Calculated properties

According to r2SCAN meta-GGA, fluorite-type AuIn2 has a unit cell volume (Z = 4) of 283.6 Å³ and a volume per atom of 23.63 Å³.
According to r2SCAN+D3, Be2(BO3)(OH) (space group Pbca) has a cell volume (64 atoms) of 515.8 Å³.
According to r2SCAN meta-GGA, B2SiGe3P2 (space group C2) has a unit cell volume of 261.8 Å³ and a number of formula units Z of 2.
At the r2SCAN+rVV10 level, ScTiPt4Al2 (space group P4/mmm) shows a volume of the conventional unit cell of 124.0 Å³ and a number of formula units Z of 1.
According to r2SCAN-L, CaPd2P4 (space group I4/mmm) has a unit cell volume of 268.9 Å³ and a number of atoms in the cell of 14.
At the r2SCAN meta-GGA level, BaLa5Sb6 (space group C2/m) shows a unit cell volume (Z = 2) of 878.2 Å³.
According to r2SCAN+rVV10, K4S3 (space group R-3m) has a unit cell volume (hexagonal axes, Z = 3) of 628.3 Å³ and a volume per atom of 29.92 Å³.
According to SevenNet-0 (machine-learned potential), B2 FeAl has a unit-cell volume of 23.65 Å³ and a number of atoms in the cell of 2.
According to r2SCAN meta-GGA, La2Cd2Zn15 (space group R-3m) has a volume of the unit cell (hexagonal axes) of 967.9 Å³, a number of atoms in the cell of 57 and a volume per atom of 16.98 Å³.
According to AM05, AlBPSb (space group P3m1) has a conventional cell volume of 77.34 Å³ and a number of atoms in the cell of 4.
At the r2SCAN meta-GGA level, YFeGa (space group P4/nmm) shows a conventional cell volume (6 atoms) of 113.7 Å³.
At the PET-MAD-S 1.6 (machine-learned potential) level, AgCuPdBi (space group F-43m) shows a unit cell volume of 288.3 Å³ and a number of atoms in the cell of 16.